First-principles data

Compound	Symmetry	Method	Result
Rb2TcCl2F4	C2/m, #12	r2SCAN	hole effective mass along the b axis 7.8 m₀
BaBiO2I	Cmcm, #63	r2SCAN	mh* along a 1.4 m₀; c-axis hole mass mh,c 2.8 m₀; hole effective mass along the b axis 34 m₀
C7H5N3O	P2_1/c, #14	r2SCAN+rVV10	hole mass 16° off the ab-plane normal 2.2 m₀; effective mass of holes at 16° to the a-axis 9.2 m₀; hole effective mass along the b axis 12 m₀
SrMgAmRuO6	Pc, #7	r2SCAN	hole band mass in a direction inclined at 12° to [001] 2.6 m₀; hole effective mass along the b axis 4.0 m₀; effective mass of holes at 12° to the bc-plane normal 4.2 m₀
MnRhTaO6	P4_2nm, #102	r2SCAN+U	basal-plane hole effective mass 3.7 m₀; c-axis hole mass mh,c 30 m₀
In2ZrF6	P-3m1, #164	r2SCAN	basal-plane hole effective mass 0.24 m₀; c-axis hole mass mh,c 4.9 m₀
K3GdNb2O8	P-3m1, #164	r2SCAN	basal-plane hole effective mass 4.6 m₀; c-axis hole mass mh,c 6.9 m₀
Na2PmBiS4	P2/m, #10	r2SCAN	effective mass of holes at 9° to the a-axis 0.28 m₀; hole mass 9° off the ab-plane normal 1.3 m₀; hole effective mass along the b axis 1.6 m₀
Y6RuCl10	P-1, #2	r2SCAN+rVV10	hole effective mass along a direction 9° from [10−1] 7.0 m₀; hole effective mass along a direction 12° from [1−11] 8.4 m₀
C12H10Ho2O16	P-1, #2	r2SCAN+rVV10	hole effective mass along a direction 22° from [1−1−1] 2.5 m₀; hole effective mass along a direction 7° from [111] 5.1 m₀
ordered GdI0.5Cl2.5	Pm, #6	r2SCAN+rVV10	hole effective mass along the b axis 0.48 m₀; hole mass 3° off the ab-plane normal 18 m₀
Ca7CoN6	Pbcn, #60	r2SCAN	c-axis hole mass mh,c 3.5 m₀; mh* along a 26 m₀
NaZn2GaS4	I-42m, #121	r2SCAN	basal-plane hole effective mass 1.2 m₀; c-axis hole mass mh,c 0.92 m₀
La2SbS5Br	Pnma, #62	r2SCAN	hole effective mass along the b axis 0.64 m₀; mh* along a 7.7 m₀; c-axis hole mass mh,c 9.9 m₀
KMnNpTe3	P2_1/m, #11	r2SCAN+rVV10	hole effective mass along the b axis 0.24 m₀
Sr2H2S	P-3m1, #164	r2SCAN	basal-plane hole effective mass 0.63 m₀; c-axis hole mass mh,c 0.62 m₀
CaY2F8	C2/m	r2SCAN	hole effective mass along a direction 18° from [10−1] 2.5 m₀; hole effective mass along a direction 9° from [101] 15 m₀; hole effective mass along the b axis 18 m₀
CaMgAsCl	R-3m, #166	r2SCAN+rVV10	basal-plane hole effective mass 0.81 m₀
FrFe2Se3	Cmcm, #63	r2SCAN+rVV10	c-axis hole mass mh,c 1.7 m₀; hole effective mass along the b axis 6.9 m₀; mh* along a 7.1 m₀
K2HgUI6	R3, #146	r2SCAN+U	basal-plane hole effective mass 1.3 m₀; c-axis hole mass mh,c 1.9 m₀
Rb3HgPd2F9	P-3m1, #164	r2SCAN	basal-plane hole effective mass 1.5 m₀; c-axis hole mass mh,c 1.7 m₀
GaAlSb2	I-42d	r2SCAN+rVV10	basal-plane hole effective mass 0.32 m₀; c-axis hole mass mh,c 0.32 m₀
CsBeH3	C2/m, #12	r2SCAN	hole effective mass along the b axis 1.4 m₀; hole mass 22° off the ab-plane normal 2.1 m₀; hole effective mass along a direction 4° from [10−1] 3.6 m₀
Ba2Pb	Pnma, #62	r2SCAN	hole effective mass along the b axis 0.15 m₀; c-axis hole mass mh,c 0.98 m₀; mh* along a 1.2 m₀